Calculated properties

Crystal & Symmetry & Theory & Result \\
\hline
BaSnPoO6 & P312 & DFT-r2SCAN & unit-cell volume 151.0 Å³; number of formula units Z 1; volume per atom 16.78 Å³ \\
cubic GeNi2Si & Fm-3m & DFT-r2SCAN & cell volume 188.8 Å³; number of formula units Z 4 \\
FrK3I4 & Cmmm & rev-vdW-DF2 & unit cell volume (Z = 2) 763.3 Å³; volume per atom 47.71 Å³ \\
rhombohedral BiInS3 & R3m & optB86b-vdW & unit cell volume (hexagonal axes) 393.0 Å³; number of atoms in the cell 15; volume per atom 26.20 Å³ \\
hexagonal BiZr3 & P63/mmc & DFT-PBEsol & volume of the conventional unit cell (Z = 2) 177.6 Å³ \\
orthorhombic AlNO2Zn2 & Cmc21 & DFT-HSE06 & cell volume 272.2 Å³; number of formula units Z 4; volume per atom 11.34 Å³ \\
trigonal AlAs4Ga7Sb4 & P3m1 & DFT (LDA) & cell volume V 400.9 Å³; number of atoms in the cell 16 \\
rhombohedral Ba2CrNbO6 & R3m & DFT-r2SCAN & cell volume (hexagonal axes) 830.4 Å³; number of formula units Z 6; volume per atom 13.84 Å³ \\
Pd2AgZn & P4/mmm & DFT-PBEsol & conventional cell volume (Z = 1) 58.48 Å³ \\
Rb2CeNpN4 & P2/m & DFT-r2SCAN & volume of the conventional unit cell 146.5 Å³; number of atoms in the cell 8 \\
hexagonal N7ScSi4Sr & P63mc & DFT-r2SCAN & cell volume V (26 atoms) 289.4 Å³; volume per atom 11.13 Å³ \\
trigonal C4Nb2RuW & P3m1 & PET-OMat-S (machine-learned potential) & volume of the unit cell (8 atoms) 87.41 Å³; volume per atom 10.93 Å³ \\
Sc3ZnS & Cmcm & PET-MAD-S 1.6 (machine-learned potential) & volume of the unit cell (20 atoms) 406.7 Å³ \\
ZnAl2GeO6 & R3 & sX-LDA & volume of the conventional unit cell (hexagonal axes) 258.1 Å³; number of atoms in the cell 30; volume per atom 8.602 Å³ \\
orthorhombic Al4CuPtSc2 & Amm2 & r2SCAN+SOC & unit cell volume (16 atoms) 267.9 Å³ \\
tetragonal In2Ir4MoW & P4/mmm & PET-OMat-S (machine-learned potential) & cell volume 129.2 Å³; number of formula units Z 1 \\
YRu2 & P63/mmc & DFT-r2SCAN & volume of the unit cell (Z = 4) 211.4 Å³ \\
orthorhombic H2O2Zn & Cmc21 & r2SCAN+D4 & unit cell volume 163.2 Å³; number of atoms in the cell 20 \\
Sr2In2SeS4 & P-3m1 & HSE06+D3 & unit cell volume (9 atoms) 239.5 Å³ \\
monoclinic Ag3AuSn2Te8Ti2 & C2 & PET-MAD-S 1.6 (machine-learned potential) & cell volume V 1071 Å³; number of formula units Z 2 \\
C & Fd-3m & DFT (LDA) & cell volume V 44.07 Å³; number of atoms in the cell 8 \\
rhombohedral As2CdPt & R3m & DFT-PBE & cell volume (hexagonal axes, 12 atoms) 301.9 Å³ \\
Cu2MnAl Heusler alloy & Fm-3m & HSE06+D3 & volume of the unit cell 205.0 Å³; number of atoms in the cell 16 \\
rhombohedral Ba8I4P3Sb & R-3m & r2SCAN+rVV10 & cell volume V (hexagonal axes, Z = 3) 1981 Å³ \\